Computed values

compound & space group & functional & result \\
\hline
Pd12Cu3Sb4 & I-43d & r²SCAN & volume of the conventional unit cell 1200 Å³; number of atoms in the cell 76 \\
Li5Cu3Ti3GeO12 & P-1 & r2SCANh & volume of the conventional unit cell 468.0 Å³; number of formula units Z 2 \\
Y3Ni6Ga2 & Im-3m & r²SCAN & volume of the conventional unit cell (44 atoms) 692.6 Å³; volume per atom 15.74 Å³ \\
BaSrAu4Sn4 & P4mm & BLYP & volume of the conventional unit cell 290.4 Å³; number of atoms in the cell 10; volume per atom 29.04 Å³ \\
LiS & P-1 & TM & volume of the conventional unit cell 69.04 Å³; number of atoms in the cell 4 \\
ordered Ga0.5Al0.5P & R3m & PBEsol & volume of the conventional unit cell (hexagonal axes, 24 atoms) 486.8 Å³; volume per atom 20.28 Å³ \\
MgNi4As2 & P42/mnm & r²SCAN & volume of the conventional unit cell 186.1 Å³; number of atoms in the cell 14 \\
Na2W2O7 & Cmce & BLYP & volume of the conventional unit cell 1368 Å³; number of atoms in the cell 88; volume per atom 15.54 Å³ \\